Calculated properties

Ni₆Sc₂B [Fm3̄m, #225] by DFT (r2SCAN) → volume of the unit cell 423.7 Å³, number of formula units Z 4
Fe₃O₄ [Ama2, #40] by r2SCAN+U → cell volume V (56 atoms) 610.4 Å³
LiTlO2 [P3m1] by DFT (r2SCAN) → unit cell volume (4 atoms) 56.76 Å³
Sn₆Mn₆Hf [P6/mmm, #191] by DFT (PBE) → unit cell volume (13 atoms) 225.8 Å³, volume per atom 17.37 Å³
Se [Pbam, #55] by PBE+D3(BJ) → unit cell volume (4 atoms) 88.62 Å³
Cd2SeTe [I-42d] by PET-OMAD-S (machine-learned potential) → unit cell volume 496.8 Å³, number of atoms in the cell 16, volume per atom 31.05 Å³
Ag₄AuCu [C2/m, #12] by EAM (force field) → unit cell volume (12 atoms) 194.4 Å³, volume per atom 16.20 Å³
CuLi₄NCl₂ [Immm, #71] by AM05 → volume of the conventional unit cell 252.2 Å³, number of atoms in the cell 16
GaRuSc [P6̄2m, #189] by DFT (r2SCAN) → unit cell volume (Z = 3) 145.8 Å³
V₂MgO₅ [Cmcm, #63] by r2SCAN+U → conventional cell volume 404.2 Å³, number of atoms in the cell 32, volume per atom 12.63 Å³
Ta₂ScLaO₈ [C2, #5] by DFT (PBEsol) → unit cell volume (Z = 2) 293.4 Å³
ZrScSrN₃ [Imm2, #44] by DFT (r2SCAN) → unit cell volume 180.7 Å³, number of atoms in the cell 12, volume per atom 15.06 Å³